First-principles data

crystal	symmetry	functional	result
NiSc₃Y₃Te₂	P6̄2m	r2SCAN	worst-axis resistivity scaling figure of merit ρ0 × λ 43.4 ×10⁻¹⁶ Ω m²; charge-current spin polarization Pj 33 %
AlPtMgLa	Cmc2₁	r2SCAN	worst-axis resistivity scaling figure of merit ρ0 × λ 27.4 ×10⁻¹⁶ Ω m²
GaZnPt₂	P4/mmm	r2SCAN	worst-axis resistivity scaling figure of merit ρ0 × λ 16.4 ×10⁻¹⁶ Ω m²
ordered LaSb₀.₂₅P₀.₇₅	Pmmm	r2SCAN+rVV10	worst-axis resistivity scaling figure of merit ρ0 × λ 556 ×10⁻¹⁶ Ω m²
GaZn₁₄Ag	Amm2	r2SCAN	worst-axis resistivity scaling figure of merit ρ0 × λ 12.6 ×10⁻¹⁶ Ω m²
GaZnNb₄	P4/mcc	r2SCAN	worst-axis resistivity scaling figure of merit ρ0 × λ 21.7 ×10⁻¹⁶ Ω m²
Al₂Ir₃Mg	P4/mmm	r2SCAN	worst-axis resistivity scaling figure of merit ρ0 × λ 18.6 ×10⁻¹⁶ Ω m²
CuIrRh₂Y₄	P4/mmm	r2SCAN	worst-axis resistivity scaling figure of merit ρ0 × λ 19.1 ×10⁻¹⁶ Ω m²